Computed values

| Formula | Space group | Theory | Result |
|---|---|---|---|
| chalcopyrite MgSiAs<sub>2</sub> | I-42d, tetragonal | r2SCAN | conventional cell volume 374.2 Å³; number of formula units Z 4 |
| C<sub>17</sub>H<sub>11</sub>N<sub>3</sub>O<sub>3</sub> | P2<sub>1</sub>, monoclinic | r2SCAN+rVV10 | volume of the conventional unit cell (Z = 2) 629.0 Å³; volume per atom 9.250 Å³ |
| NaAg3ZrSe4 | P-43m | Hartree-Fock | cell volume (Z = 1) 315.6 Å³ |
| Pd<sub>2</sub>Si | P-62m, hexagonal | PBEsol | unit cell volume 124.8 Å³; number of atoms in the cell 9 |
| WMoRhCu | Pmmm | MACE-MPA-0 (machine-learned potential) | unit-cell volume 57.66 Å³; number of formula units Z 1; volume per atom 14.41 Å³ |
| CuGaO2 | Cmc21 | PET-OMat-S (machine-learned potential) | conventional cell volume 192.2 Å³; number of atoms in the cell 16 |
| HfPtGe2 | P4/nmm | WC | conventional cell volume (Z = 2) 135.4 Å³; volume per atom 16.93 Å³ |
| Zn<sub>2</sub>SiS<sub>4</sub> | I-42m, tetragonal | r2SCANh | volume of the unit cell 289.5 Å³; number of formula units Z 2 |
| HfZrNb<sub>2</sub>N<sub>4</sub> | Pmm2, orthorhombic | PET-MAD-S 1.6 (machine-learned potential) | conventional cell volume 89.53 Å³; number of formula units Z 1; volume per atom 11.19 Å³ |
| Na2W4O13 | P-1 | r2SCAN | unit-cell volume (38 atoms) 506.2 Å³; volume per atom 13.32 Å³ |
| CaAu<sub>2</sub>Si<sub>2</sub> | I4/mmm, tetragonal | PET-OMAD-S (machine-learned potential) | conventional cell volume (Z = 2) 184.8 Å³ |
| Gd<sub>3</sub>YCd<sub>12</sub> | P-6m2, hexagonal | PBEsol | unit-cell volume (16 atoms) 363.6 Å³ |